First-principles data

Compound & Space group & System & Functional & Result \\
\hline
Pb8Fe3F24 & P-1 & - & r2SCAN+U & stiffness coefficient c$_{24}$ 1.0 GPa; stiffness coefficient c$_{25}$ 3.6 GPa; stiffness coefficient c$_{26}$ -0.3 GPa; stiffness coefficient c$_{34}$ 11.7 GPa; stiffness coefficient c$_{35}$ 6.8 GPa; stiffness coefficient c$_{36}$ -2.4 GPa \\
HgZnSeS & R3m & - & HSE06+SOC & σ/τ at zero doping and T = 900 K 0.0035 ×10¹⁸ per Ω m s \\
triclinic IBr$_3$ & #2 & at 1 gigapascals & r2SCAN+D3(BJ)-ATM & mean atomic volume 33 Å³/atom \\
orthorhombic Y$_3$Ni$_2$Sn$_2$ & #71 & Mössbauer signal from 119Sn nuclei & r²SCAN & δ$_{IS}$ (Sn, rel. to CaSnO$_3$ or SnO$_2$) 1.72 mm/s; quadrupole splitting (QS) at the Sn site -0.41 mm/s; electric field gradient V$_{zz}$ at Sn 4.96 ×10²¹ V/m²; EFG asymmetry parameter η at the Sn site 0.12 \\
monoclinic NbRh$_2$Al$_5$ & #8 & - & r²SCAN & mean atomic volume 15 Å³/atom \\
CdSO3 & P21/c & - & r²SCAN & conduction-band effective mass 0.90 m0 \\
cubic ordered Hg$_{0.25}$Cd$_{0.75}$Te & #215 & (210) surface plane, a half-occupied layer of Cd termination above a half-occupied layer of Te, Cd (out of HgCd) and 2 Te, from the bulk band edges & r2SCAN+rVV10 & CBM depth below vacuum 4.5 eV \\
D022 TaPd$_3$ & - & +1% (110) biaxial strain & PBEsol & theoretical energy band gap 0.0 eV \\